Calculated properties

| Compound | Space group | Method | Result |
|---|---|---|---|
| Ba3Pd2PaO9 | P-3m1 | r²SCAN | sizes of spin moments (with spin-orbit coupling, Pd) 0.29 μB |
| orthorhombic Fe2IrPd | Pmmm | r²SCAN | sizes of spin moments (with spin-orbit coupling, Fe) 3.28 μB |
| orthorhombic NpCm2N4 | Pbam | r²SCAN | sizes of spin moments (with spin-orbit coupling, Np) 1.12 μB; sizes of spin moments (with spin-orbit coupling, Cm) 6.17 μB; net spin moment (with spin-orbit coupling) 14.59 μB per formula unit |
| SnV2Br6 | C2/m | r2SCAN+U+rVV10 | sizes of spin moments (with spin-orbit coupling, V) 2.59 μB |
| SrGaIrO6 | P312 | r²SCAN | sizes of spin moments (with spin-orbit coupling, Ir) 0.60 μB |
| orthorhombic CrF6FrV | Imma | r2SCAN+U | sizes of spin moments (with spin-orbit coupling, Cr) 2.51 μB; sizes of spin moments (with spin-orbit coupling, V) 2.19 μB; net spin moment (with spin-orbit coupling) 6.00 μB per formula unit |
| monoclinic NiO8Pu2 | C2/m | r2SCAN+U | sizes of spin moments (with spin-orbit coupling, Ni) 1.64 μB; sizes of spin moments (with spin-orbit coupling, Pu) 1.04 μB |
| tetragonal HgTi | P4/mmm | r²SCAN | sizes of spin moments (with spin-orbit coupling, Ti) 0.99 μB |
| LiRaFeF6 | P312 | r2SCAN+U | sizes of spin moments (with spin-orbit coupling, Fe) 4.09 μB |
| cubic AlMn2Ta | Fm-3m | r²SCAN | sizes of spin moments (with spin-orbit coupling, Mn) 2.94 μB; sizes of spin moments (with spin-orbit coupling, Ta) 0.80 μB; net spin moment (with spin-orbit coupling) 4.57 μB per formula unit |
| orthorhombic AuGaMn | Immm | r²SCAN | sizes of spin moments (with spin-orbit coupling, Mn) 4.15 μB |
| NaTlPu2Cl8 | P2/m | r2SCAN+U | sizes of spin moments (with spin-orbit coupling, Pu) 4.53 μB |
| trigonal Cl6NpRbSr | P-31c | r2SCAN+rVV10 | sizes of spin moments (with spin-orbit coupling, Np) 3.56 μB |
| rhombohedral Mn3WZr2 | R-3m | r²SCAN | sizes of spin moments (with spin-orbit coupling, Zr) 0.59 μB; sizes of spin moments (with spin-orbit coupling, W) 0.56 μB; sizes of spin moments (with spin-orbit coupling, Mn) 2.29 μB; net spin moment (with spin-orbit coupling) 4.07 μB per formula unit |
| monoclinic Ir3Mn | C2/m | r²SCAN | sizes of spin moments (with spin-orbit coupling, Mn) 3.59 μB |
| FrCuUSe3 | Cmcm | r2SCAN+rVV10 | sizes of spin moments (with spin-orbit coupling, U) 1.88 μB; net spin moment (with spin-orbit coupling) 1.90 μB per formula unit |